r2SCAN run on Sc2Mg3Ni2 in Cmmm finished: unscreened plasma energy of free electrons = 4.51 eV, least unscreened plasma energy over polarisations = 3.87 eV, lowest plasmon = 12.10 eV, plasmonic quality −ε1/ε2 at 633 nm = 0.36, sunlight absorbed by an opaque piece = 33 %, daylight through a 10 nm film = 22 %
r2SCAN + SOC run on La2SnO5 in Pnma, holes (remark: The holes are so heavy that they may hop rather than move in bands, which the calculation assumes) finished: highest power factor over relaxation time (300 K) = 8.7 ×10¹⁰ W/(m K² s), highest power factor over relaxation time (600 K) = 9.8 ×10¹⁰ W/(m K² s), highest power factor over relaxation time (900 K) = 10 ×10¹⁰ W/(m K² s)
r2SCAN run on monoclinic Ti4Nb3 intermetallic in P21/m, #11 finished: density = 6.32 g/cm³
rSCAN run on tetragonal MgTi2Rh3 intermetallic in P4/mmm, #123 finished: density of states within about 0.2 eV of the Fermi level = 0.711 states/eV per atom
r2SCAN + SOC run on monoclinic AsRhSb in P21/c, #14 (remark: The undoped crystal's own electrons and holes change the coefficient by 10 μV/K or more up to 10¹⁹ per cm³ at 600 K and up to 10²⁰ at 900 K, and the second set's often at heavier doping and lower temperature too. Those values hang on the gap, and on giving electrons and holes the same relaxation time. r2SCAN usually makes a gap too narrow. HSE06 gives these bands a gap of 0.59 eV) finished: undoped conductivity over relaxation time (best conducting, 300 K) = 0.0027 ×10¹⁸ per Ω m s, undoped conductivity over relaxation time (best conducting, 600 K) = 0.39 ×10¹⁸ per Ω m s, undoped conductivity over relaxation time (best conducting, 900 K) = 2.7 ×10¹⁸ per Ω m s, undoped conductivity over relaxation time (second, 300 K) = 0.0021 ×10¹⁸ per Ω m s, undoped conductivity over relaxation time (second, 600 K) = 0.29 ×10¹⁸ per Ω m s, undoped conductivity over relaxation time (second, 900 K) = 2.0 ×10¹⁸ per Ω m s
HSE06 run on quartz (silicon(IV) oxide) in P3221, #154, As atom occupying a Si lattice site adjacent to a N atom occupying an O lattice site finished: binding energy (positive if they attract) (Fermi level at the valence band's top) = -0.72 eV, binding energy (positive if they attract) (Fermi level at mid-gap) = 2.76 eV, binding energy (positive if they attract) (between neutral defects) = 3.46 eV
r2SCAN run on NaSi in C2/c, at 300 K finished: lattice thermal conductivity within one 100 nm grain (a) = 0.69 W/(m K), lattice thermal conductivity within one 100 nm grain (b) = 0.57 W/(m K), lattice thermal conductivity within one 100 nm grain (c) = 0.67 W/(m K)
PET-OMat-S (machine-learned potential) run on CsHgInCl6 in P312, (11-20) surface, 6.8 Å film finished: surface energy = 0.0 J/m2